Calculated properties

formula	symmetry	system	theory	remark	result	measured
aluminum germanide (AlGe)	P-1, no. 2	interstitial Be atom	r2SCAN	-	Be binding energy (one added atom) -1.90 eV; volume change on inserting one Be atom 6.4 Å^3; change in total magnetization of the cell upon insertion of one Be atom 0.00 μ_B	-
In0.1875Ga0.8125As/AlAs0.5625P0.4375 on GaAs(001)	-	-	HSE06 + spin-orbit coupling	-	conduction band step from In0.1875Ga0.8125As to AlAs0.5625P0.4375 0.077 eV; valence band step from AlAs0.5625P0.4375 to In0.1875Ga0.8125As 0.802 eV; computed band gap of In0.1875Ga0.8125As 1.035 eV; computed band gap of AlAs0.5625P0.4375 1.914 eV	-
La2CoHfO6	P21/c	-	r2SCAN+U shifted to the HSE06 gap	-	refractive index at 589 nm nearly normal to the ab plane 2.09; refractive index n_b at 589 nm 2.12; principal refractive index at 589 nm (7° from a) 2.13	-
Ni2Ge(BO3)2	R-3, no. 148	-	r2SCAN+U+rVV10	has imaginary modes; without LO-TO splitting	ω_max(Γ) 1181 1/cm	-
MnCr2Se4	Fd-3m	-	r2SCAN	-	ΔE_hull 0.0 meV atom⁻¹; cohesive energy (E_coh) 3.80 eV/atom; density 5.21 g cm⁻³	-
MoTe2(0001) [P63/mmc] on a SiC(111)B [F-43m] substrate	-	-	r2SCAN+rVV10	-	work of separation 0.69 J m⁻²; closest atomic contact across the interface 2.64 Å; interface dipole Δ -0.67 eV	-
C14H20ClIrN2S	P-1, no. 2	-	r2SCAN+rVV10	-	mean Bader effective charge Q_B of N -1.31 e; mean Bader effective charge Q_B of H 0.05 e; mean Bader effective charge Q_B of Ir 0.54 e; mean Bader effective charge Q_B of C 0.12 e; mean Bader effective charge Q_B of S -0.07 e; mean Bader effective charge Q_B of Cl -0.61 e	-
ordered Ge0.2Si0.8	I41/amd, no. 141	substitutional Al impurity at the Ge site, 1-in-10 replacement	r2SCAN	-	energy of substitution 0.98 eV	-
KAgS	Pnma	-	r2SCAN+rVV10	-	energy spacing of the two uppermost valence bands 0.00 eV	-
1T-SnSe2	P-3m1	temperature: 300, bands: hse06, doping: 19	Boltzmann transport with scattering in proportion to the density of states (r2SCAN's bands fitted to HSE06's, with spin-orbit coupling)	-	Seebeck coefficient at room temperature and an electron concentration of 10¹⁹ cm⁻³ (scattering rate proportional to the DOS) -250 μV K⁻¹; Seebeck coefficient α at n_h = 10¹⁹ cm⁻³ and T = 300 K with relaxation time τ ∝ 1/DOS 388 μV K⁻¹	-
manganese gallium sulfide	P-42m, no. 111	-	r2SCAN	-	average spin moment m_s per Mn site including the moments it induces 5 μ_B	-
Rh2FeSi	I4/mmm	-	r2SCAN	-	V_zz(Rh) 1.70 ×10²¹ V/m²; η_Q(Rh) 0.00; V_zz(Fe) -1.67 ×10²¹ V/m²; η_Q(Fe) 0.00; V_zz(Si) -0.60 ×10²¹ V/m²; η_Q(Si) 0.00	-
AlAs(100) [F-43m] on top of ZnSe(100) [F-43m], coincidence cell 2	-	-	r2SCAN+rVV10	-	valence band step from ZnSe to AlAs 0.03 eV	the interface of ZnSe with AlAs: valence band offset 0.4 eV (AlAs's edge is the higher)
a-Te-As-Sb-Ge (22 at.% As, 21 at.% Sb and 20 at.% Ge, balance Te)	-	-	r2SCAN with HSE06's shift	a learned potential made the glass; this method failed a lab check: Tauc gap, between like materials	computed Tauc bandgap E_g 0.544 eV	-
Ta2HfAsP2	Amm2, no. 38	-	PBEsol	-	ΔH_f -0.92 eV/atom	-
potassium calcium tin oxide (K2CaSnO4)	P2/m, no. 10	-	r2SCAN	doubtful	reciprocal of the direction-averaged inverse hole effective mass 1.374 mₑ	-